At the r2SCAN meta-GGA level, AgNiCo$_{2}$ (space group No. 160) (remark: another spin order may be lower) shows a net magnetic moment of 4.23 μB per formula unit.
According to r2SCAN meta-GGA, neptunium hexaboride (NpB$_{6}$) (space group No. 221) has a total spin moment of 0.00 μB per formula unit.
At the r2SCAN+rVV10 level, MoFeBi$_{2}$O$_{7}$ (space group No. 9) shows a net magnetic moment of 0.00 μB per formula unit.
At the HSE06 hybrid DFT level, TaCrN$_{2}$ (space group No. 8) shows a magnetic moment per formula unit of 0.00 μB.